Within r²SCAN+rVV10, Sc₆Bi₃Sb₂Te [C2/m] is found to have an energy above hull of 12 meV/atom, a cohesive energy of 4.46 eV/atom, a states at Fermi level of 0.25 per eV per atom, an unenhanced Sommerfeld coefficient of 7.1 mJ/(mol K²), a density of 6.76 g/cm³ and a formation energy with spin-orbit coupling of -1.029 eV/atom.
ZrFeRhGa [F-43m] was studied in PBEsol+DMFT, where its electronic heat capacity coefficient γ equals 1.576 mJ/(mol K²).
Cu₃SnF₈ [C222] was studied in r2SCAN meta-GGA, where its energy above hull equals 154 meV/atom, its cohesive energy equals 3.72 eV/atom, its states at Fermi level equals 0.53 per eV per atom, its unenhanced Sommerfeld coefficient equals 15.1 mJ/(mol K²), its density equals 4.46 g/cm³ and its formation energy with spin-orbit coupling equals -1.886 eV/atom.
CaPt2Al [Pmmn] was studied in r2SCAN meta-GGA, where its energy above hull equals 135 meV/atom, its cohesive energy equals 5.26 eV/atom, its states at Fermi level equals 0.29 per eV per atom, its unenhanced Sommerfeld coefficient equals 2.76 mJ/(mol K²), its density equals 9.41 g/cm³ and its formation energy with spin-orbit coupling equals -0.962 eV/atom.